According to r²SCAN, KDy(CO3)2 (C2/c) has a max. polar LO freq. of 1657 1/cm. According to r2SCAN+U and HSE06, perovskite YMnO3 has a max. polar LO freq. of 705 1/cm. At the r²SCAN level, Rb2LiAsO4 (Cmc21) shows a max. polar LO freq. of 875 1/cm. At the r2SCAN+U and HSE06 level, NaVSe2 (R-3m) shows a max. polar LO freq. of 292 1/cm. At the r²SCAN level, cubic BaZrO3 (Pm-3m) shows a max. polar LO freq. of 691 1/cm. According to r2SCAN+U and PBEsol+U, BaLa2FeS5 (I4/mcm) has a max. polar LO freq. of 369 1/cm. According to r²SCAN, Ca4AsNSe (I4mm) has a max. polar LO freq. of 507 1/cm. According to r2SCAN and r2SCAN+rVV10, Ba2MgBi2 (Cmc21) has a max. polar LO freq. of 229 1/cm. According to r²SCAN, KLaPdO3 (C2/m) has a max. polar LO freq. of 689 1/cm. At the r²SCAN level, Ba3SrSb2O9 (P-1) shows a max. polar LO freq. of 742 1/cm. At the r2SCAN and r2SCAN+rVV10 level, La3InS6 (Cmc21) shows a max. polar LO freq. of 349 1/cm. According to r²SCAN, Sr2PN3 (Cmce) has a max. polar LO freq. of 1015 1/cm. At the r2SCAN+U and HSE06 level, Ba2CrO4 (Pnma) (remark: has imaginary modes) shows a max. polar LO freq. of 819 1/cm. At the r2SCAN+U and HSE06 level, MgWF6 (R-3) shows a max. polar LO freq. of 665 1/cm. According to r²SCAN, La3ONSe2 (C2/m) has a max. polar LO freq. of 583 1/cm. At the r²SCAN level, SrLa2S2F4 (I4/mmm) shows a max. polar LO freq. of 393 1/cm. At the r2SCAN and r2SCAN+rVV10 level, AgIn5Se8 (P-42m) shows a max. polar LO freq. of 237 1/cm. According to r²SCAN, KNaSmTaO5 (P4/nmm) has a max. polar LO freq. of 846 1/cm. At the r2SCAN and r2SCAN+rVV10 level, Ag3NbSe4 (P-43m) shows a max. polar LO freq. of 286 1/cm. According to r2SCAN and r2SCAN+rVV10, La3CuSiSe7 (P63) has a max. polar LO freq. of 448 1/cm. According to r²SCAN, chalcopyrite AgAlSe2 has a max. polar LO freq. of 389 1/cm. At the r²SCAN level, In3GaN4 (Cm) shows a max. polar LO freq. of 636 1/cm. According to r²SCAN, Sr3Al2N4 (C2/c) has a max. polar LO freq. of 741 1/cm. At the r²SCAN level, ScSnF7 (P21) shows a max. polar LO freq. of 665 1/cm. At the r²SCAN level, BaSr2F6 (I4/mmm) shows a max. polar LO freq. of 373 1/cm. At the r²SCAN level, ThCr2Si2-type BaZn2P2 shows a max. polar LO freq. of 311 1/cm. At the r2SCAN+U and HSE06 level, CoInF6 (P-1) shows a max. polar LO freq. of 644 1/cm. According to r2SCAN and r2SCAN+rVV10, In(NH3)(NH2)F2 (P21/c) has a max. polar LO freq. of 3515 1/cm. At the r2SCAN and r2SCAN+rVV10 level, CsNdZnTe3 (Cmcm) shows a max. polar LO freq. of 193 1/cm. According to r2SCAN and r2SCAN+rVV10, Ag2GeTe2Se (Cmc21) has a max. polar LO freq. of 249 1/cm. At the r²SCAN level, SnSiF6 (C2/c) shows a max. polar LO freq. of 850 1/cm. At the r²SCAN level, Ba3MgGeN4 (Pnna) shows a max. polar LO freq. of 633 1/cm.